PET-OMAD-S (machine-learned potential) predicts that tetragonal yttrium oxytelluride (Y2O2Te) (I4/mmm) has a 298.15 K entropy of 132.45 J/(mol K).
r2SCAN+rVV10 gives monoclinic Y4CBrCl4 (C2/m) an energy above the convex hull of 11 meV per atom, an E_coh of 5.16 eV/atom, a Fermi-level density of states of 0.40 per eV per atom, an unrenormalised electronic heat capacity coefficient of 9.4 mJ/(mol K²) and a density of 4.11 g/cc.
r2SCAN meta-GGA gives BaAgIn3 (Cmcm) an energy above the convex hull of 0.0 meV per atom, an E_coh of 2.89 eV/atom, a Fermi-level density of states of 0.42 per eV per atom, an unrenormalised electronic heat capacity coefficient of 5.00 mJ/(mol K²) and a density of 6.94 g/cc.
PBEsol+DMFT gives trigonal Ni2In2Sb (P-3m1) (cell parameters taken from Au2In2Sb) a linear specific heat coefficient γ of 9.290 mJ/(mol K²).
r2SCAN meta-GGA predicts that orthorhombic zinc orthovanadate (Zn3V2O8) (Cmce) has a phonon contribution to the entropy (T = 50 K) of 14 J/(mol K), a phonon contribution to the entropy (T = 100 K) of 61 J/(mol K), a phonon contribution to the entropy (T = 200 K) of 166 J/(mol K), a phonon contribution to the entropy (T = 298 K) of 255 J/(mol K), a phonon contribution to the entropy (T = 600 K) of 447 J/(mol K) and a phonon contribution to the entropy (T = 1000 K) of 604 J/(mol K).
In the lab, Ag3Al (P4332) shows a heat capacity of 100 J/(mol K) (290 to 373 K, mean over 17-100 C). In the lab, Ag3Al (cubic) shows a linear thermal expansion coefficient of 21.1 10⁻⁶/K (298 K). r2SCAN meta-GGA predicts that hexagonal Ag3Al (P-6m2) has a lowest zone-centre optic mode frequency (negative when imaginary) of 59.91 cm^-1, an average linear CTE at 300 K of 18.20 ppm/K, an α⊥c(300 K) of 19.78 ppm/K, a CTE ∥ c at 300 K of 15.05 ppm/K, a mean Gruneisen parameter ⟨γ⟩ (300 K) of 2.425 and a Cp at 300 K of 100.08 J/(mol K).
r2SCAN meta-GGA gives hexagonal Zr6SiAs2 (P-62m) an energy above the convex hull of 0.0 meV per atom, an E_coh of 5.93 eV/atom, a Fermi-level density of states of 0.28 per eV per atom, an unrenormalised electronic heat capacity coefficient of 5.94 mJ/(mol K²) and a density of 6.74 g/cc.
r2SCAN meta-GGA gives orthorhombic Y2RhSe (Cmcm) an energy above the convex hull of 24 meV per atom, an E_coh of 5.49 eV/atom, a Fermi-level density of states of 0.63 per eV per atom, an unrenormalised electronic heat capacity coefficient of 5.92 mJ/(mol K²) and a density of 6.51 g/cc.
r2SCAN meta-GGA predicts that orthorhombic TiV2Cr2 (Cmcm) has an energy above the convex hull of 65 meV per atom, an E_coh of 4.15 eV/atom, a Fermi-level density of states of 0.99 per eV per atom, an unrenormalised electronic heat capacity coefficient of 11.70 mJ/(mol K²) and a density of 6.12 g/cc.
r2SCAN meta-GGA predicts that CaCoTa2N4 (Cmcm) has an energy above the convex hull of 126 meV per atom, an E_coh of 6.33 eV/atom, a Fermi-level density of states of 0.06 per eV per atom, an unrenormalised electronic heat capacity coefficient of 1.04 mJ/(mol K²), a density of 9.64 g/cc and a formation energy per atom including spin-orbit coupling of -1.088 eV/atom.
r2SCAN meta-GGA predicts that Ni3Sn4 with Al substituted for 6 of the 12 Sn atoms (remark: it fails the test of stability) has a volume change on formation from the elements of -6.10 %, a heat of formation (ΔH_form) of -0.313 eV/atom and a ΔE vs. competing phases of 0.16 eV/atom.
PBEsol+DMFT gives tetragonal ordered FeGa4Al0.5In0.5 (I4/m) a linear specific heat coefficient γ of 20.130 mJ/(mol K²).